DFT results

r²SCAN predicts that TiTa$_{5}$Sn$_{2}$ (P$\bar{4}$m2) has a formation energy from the elements of -0.11 eV atom⁻¹.
r²SCAN+rVV10 gives Sn$_{4}$GeTe$_{5}$ (R$\bar{3}$m) a formation energy from the elements of -0.23 eV atom⁻¹.
r²SCAN gives Ba$_{2}$TiO$_{4}$ (Pnma) a formation energy from the elements of -3.25 eV atom⁻¹. Experimentally, Ba2TiO4 (monoclinic, P21/c) has a formation enthalpy of -2233.4 kJ/mol (298 K).
r²SCAN gives HfRuI$_{6}$ (P$\bar{3}$1m) (remark: doubtful: it includes the strain energy of another functional's geometry) a formation energy from the elements of -0.89 eV atom⁻¹.
OFR2 predicts that Pd$_{4}$AgAl$_{5}$ (P4/mmm) has a formation energy from the elements of -0.70 eV atom⁻¹.
GGA-PBEsol predicts that CsTlIn$_{2}$ICl$_{3}$ (Cm) has a formation energy from the elements of -1.05 eV atom⁻¹.
r²SCAN gives Ca$_{3}$Y$_{2}$ScSe$_{6}$ (C2/m) a formation energy from the elements of -2.11 eV atom⁻¹.
r²SCAN+rVV10 predicts that Rb$_{3}$InPu$_{3}$S$_{8}$ (R$\bar{3}$m) has a formation energy from the elements of -1.69 eV atom⁻¹.
r²SCAN gives SmNi4Si (Cmmm) a formation energy from the elements of -0.56 eV atom⁻¹.
PBEsol+D3(BJ) predicts that MgCd$_{3}$O$_{4}$ (Cmmm) (Immm ordered phase) (remark: doubtful: it includes the strain energy of another functional's geometry) has a formation energy from the elements of -1.58 eV atom⁻¹.
r²SCAN predicts that YbAl$_{2}$S$_{4}$ (Cccm) has a formation energy from the elements of -1.59 eV atom⁻¹.
r²SCAN+rVV10 gives Tl4PbCl6 (R-3c) a formation energy from the elements of -1.25 eV atom⁻¹.